Simulation summary

LiMg7 [P-6m2] | PBEsol | volume of the conventional unit cell (Z = 1) 176.2 Å³
antifluorite disodium selenide [Fm-3m] | r²SCAN | volume of the conventional unit cell 313.5 Å³ | number of formula units Z 4 | volume per atom 26.13 Å³
AlRu [R-3m] | PET-MAD-S 1.6 (machine-learned potential) | volume of the conventional unit cell (hexagonal axes, 6 atoms) 79.45 Å³
PtPbSeTe [P4/mmm] | r²SCAN | volume of the conventional unit cell 99.06 Å³ | number of formula units Z 1 | volume per atom 24.77 Å³
Li2TiMoO6 [P4/mmm] | AM05 | volume of the conventional unit cell 112.2 Å³ | number of atoms in the cell 10
dysprosium manganite (DyMnO3) [Pnma] | r²SCAN+U | volume of the conventional unit cell (20 atoms) 226.4 Å³ | volume per atom 11.32 Å³
TiMnIrPt [Pmmm] | r²SCAN (remark: doubtful) | volume of the conventional unit cell (Z = 1) 58.60 Å³
Mg4SSeTe2 [Pm] | PBE | volume of the conventional unit cell 235.2 Å³ | number of atoms in the cell 8
Sr2LaO3 [P-3m1] | r²SCAN | volume of the conventional unit cell 1336 Å³ | number of atoms in the cell 78
As16S17 [P1] | HSE06 | volume of the conventional unit cell 1142 Å³ | number of formula units Z 1
TaNiTe [P21/m] | r²SCAN+rVV10 | volume of the conventional unit cell 236.3 Å³ | number of atoms in the cell 12 | volume per atom 19.69 Å³
InGaSbBi [R3m] | PET-MAD-S 1.6 (machine-learned potential) | volume of the conventional unit cell (hexagonal axes, 12 atoms) 403.8 Å³